Calculated properties

At the r2SCAN meta-GGA level, La₃SiN₄F in Pnma (at 600 K) shows a lattice thermal conductivity within one 100 nm grain (a) of 1.5 W/(m K), a lattice thermal conductivity within one 100 nm grain (b) of 1.4 W/(m K) and a lattice thermal conductivity within one 100 nm grain (c) of 1.2 W/(m K).